First-principles data

r²SCAN+rVV10 predicts that CsCr5Te8 [C2/m] has a magnetic moment of 1.07 μ_B/atom. PET-OMat-S (machine-learned potential) gives WMn2Si [Cmmm] an elastic tensor component C44 of 125.3 GPa, a polycrystalline Poisson's ratio ν (Hill average) of 0.298, a longitudinal sound speed in the polycrystalline material of 6.361 km s⁻¹, a polycrystalline shear wave velocity of 3.413 km s⁻¹ and a θ_D^el of 492.6 K. r²SCAN gives ScZn2In [Ama2] a Sc-site V_zz of 1.09 ×10²¹ V/m², a Sc-site field-gradient asymmetry parameter of 0.96, a Sc quadrupolar coupling constant C_Q (absolute value) of 5.80 MHz, a frequency of the uppermost Sc NQR line of 1.12 MHz, an In-site V_zz of -9.17 ×10²¹ V/m² and an In-site field-gradient asymmetry parameter of 0.90. r²SCAN+rVV10 with HSE06 band edges gives O vacancy in Ge3Sb2O9 [P63/m] (site 6h at 0.26 0.19 0.25) (remark: From another starting structure this defect rearranged the whole cell, so a lower form exists, its energies are upper limits, and its levels may be wrong) a zero-phonon line energy E_ZPL for capture of a hole by the defect with charge -1 of 3.45 eV, a relaxation energy E_rel (hole capture, initial charge -1) of 1.07 eV, an average phonon energy for hole capture in charge state -1 of 59 meV, a classical barrier for nonradiative hole capture in charge state -1 of 1.32 eV, a photoluminescence peak energy for radiative recombination of a valence-band hole with the defect in charge state -1 of 2.38 eV and a FWHM at 300 K of the luminescence from hole capture by a centre of charge -1 of 0.66 eV. r²SCAN predicts that Ca2Ti7O16 [R-3] (at a temperature of 300 K) has a phonon frequency below which 50% of the heat is carried for a grain size of 100 nm of 100 cm⁻¹ and a phonon frequency below which 90% of the heat is carried for a grain size of 100 nm of 310 cm⁻¹. r²SCAN predicts that NbFe2Ru [F-43m] has a density of states at the Fermi level of 0.36 per eV per atom. r²SCAN predicts that ZnSe [P63mc] has an electron–LO-phonon coupling constant α_e of 0.378, a polaron binding energy E_pol (electron) of 12 meV, an electron polaron mass of 0.13 m₀, a Fröhlich coupling constant α for holes of 0.872, a hole polaron binding energy of 27 meV and a polaronic hole mass of 0.99 m₀. r²SCAN predicts that CsZr2(AsO4)3 [R-3c] has a ν of the strongest IR band of 807 cm⁻¹, an intensity of the strongest IR band of 6461 km/mol, an infrared intensity sum of 18315 km/mol and a maximum polar LO phonon wavenumber of 995 cm⁻¹.